Simulation summary

Compound	Symmetry	Case	Functional	Remark	Result
AcAlO3	Pm-3m	-	r2SCAN+rVV10, averaged at 300 K	-	average effective mass of holes 1.45 mₑ
interface between HfRu and CdSe(0001)	-	-	r2SCAN with HSE06 band edges	this method failed its lab check	n-SBH -0.27 eV; p-SBH 1.69 eV
O12Y4Zr3	P-1, No. 2	-	PBEsol, at the ground state's structure	-	estimated depth of the Ce³⁺ 5d level below the conduction band edge 0.35 eV
MgZr2Pt9	P4/mmm	-	r2SCAN meta-GGA	-	mean atomic volume 16 Å³ per atom
AlAs3BGa	Pm, No. 6	-	r2SCAN meta-GGA	-	directionally averaged hole effective mass (harmonic mean) 0.192 mₑ
Ti5Si0.75Ga2.25	P63/mcm	random alloy	r2SCAN meta-GGA	-	average Ti–Si bond length 2.67 Å; average Ti–Ga bond length 2.71 Å; average first-neighbour Si–Si interatomic distance 3.10 Å; average Si–Ga bond length 3.11 Å; average first-neighbour Ga–Ga interatomic distance 3.08 Å
B2LaRu3	P6/mmm, No. 191	-	r2SCAN meta-GGA	-	TCR at 300 K 0.37 % per K; ρ(77 K) 6.2 uOhm cm; lowest 8 nm nanowire resistivity among the three axes at 300 K 33 uOhm cm; current-weighted carrier mean free path ℓ (300 K) 3.2 nm; τ_Drude (300 K) 6.5 fs; electronic heat conductivity λe at 300 K by the Wiedemann–Franz–Lorenz law 20 W m-1 K-1
rubidium dodecahydro-closo-dodecaborate (Rb2B12H12)	Fm-3, No. 202	-	HSE06 hybrid DFT	-	calculated Eg 6.7 eV
Li2GdHoF8	I-4	-	r2SCAN meta-GGA	-	separation of the valence-band edges of the two spin channels 0.37 eV
As3SY4	I4/mmm, No. 139	-	r2SCAN meta-GGA	-	optical dielectric constant (real part, 633 nm) 8.0; ε2 at 633 nm 5.0
CdI2-type tin diselenide	-	+4.5% [11-20]/[1-100] shear strain	DFT-LDA	-	min. optical phonon freq. at Γ (imag. as negative) 126.6 cm-1
Cu5FO4	Pma2, No. 28	-	r2SCAN meta-GGA	-	volumetric mass density 6.04 g/cm3; energy above the lowest-energy combination of other phases 39 meV atom⁻¹; cohesion energy 4.03 eV atom⁻¹; DOS at the Fermi level 0.05 per eV per atom
Co2IrAl4	R-3m	-	r2SCAN meta-GGA	-	average Co Bader charge -2.17 e; average Ir Bader charge -3.35 e; average Al Bader charge 1.92 e
Te8Ti3V	R-3m, No. 166	-	r2SCAN+rVV10	-	net magnetization 0.1 μ_B/atom
GeMg6O8	Fm-3m, No. 225	Cl dopant on an O site, Wyckoff 24e, fractional coordinates (0.23, 0, 0), defect formation energy minimized over allowed chemical potentials	r2SCAN with HSE06 band edges	further charges may be stable	formation energy at the VBM for charge state +1 -1.27 eV; formation energy at the VBM for charge state 0 3.83 eV; formation energy at the VBM for charge state -1 8.94 eV
Al8As3PSb4	R3m, No. 160	-	HSE06 hybrid DFT	-	calculated max. energy gap near EF 1.059 eV; calculated HOMO-LUMO gap 1.059 eV
wurtzite gallium nitride	-	Al–vacancy complex (Al(Ga)–Vac(Ga))	HSE06 hybrid DFT	-	(2−/3−) charge transition level above the VBM 2.22 eV; (2−/3−) charge transition level below the CBM 0.98 eV
Ba14Cu2In4N7	P2/m, No. 10	(001)-oriented surface, terminated by 2 In, with In beneath and, on the other side, terminated by 2 Ba, with N beneath	r2SCAN+rVV10	-	γ_avg 0.61 J m⁻²; average of the principal surface stresses (mean of both faces, tension positive) -0.2 N/m
In16PbS16Se7	P1, No. 1	-	HSEsol	-	net magnetization 0.0 μ_B/atom
F9MnTl3V2	P-3m1, No. 164	-	HSE06 hybrid DFT	-	largest sphere-integrated Mn moment magnitude 4.28 Bohr magnetons; largest sphere-integrated V moment magnitude 2.29 Bohr magnetons
InMg5Zn2	I4/mcm, No. 140	-	r2SCAN meta-GGA	metallic, and in good metals electrons carry most of the heat	ratio of bulk to shear moduli (K/G) 2.58; longitudinal speed of sound 4.38 km s⁻¹; vt 2.21 km s⁻¹; average sound speed v_avg 2.48 km s⁻¹; Debye temperature TD 269 K; glass limit of κ_lat 0.65 W m-1 K-1
Al3Cu2NiScY2	Amm2, No. 38	-	r2SCAN meta-GGA	-	Cu 3d orbital occupancy per atom 9.7; EF-referenced center of mass of the occupied Cu 3d partial DOS -3.45 eV; Al 3p orbital occupancy per atom 2.5; EF-referenced center of mass of the occupied Al 3p partial DOS -2.57 eV
F3K3O3Te	R3, No. 146	-	DFT (PBEsol)	-	effective mass of electrons 0.77 mₑ
LaNOV	P4/nmm, No. 129	-	r2SCAN meta-GGA	-	C_abs/V of a small sphere in water (400–700 nm) 27 μm²/μm³; C_abs/V of a small sphere in water (700–1350 nm) 8.7 μm²/μm³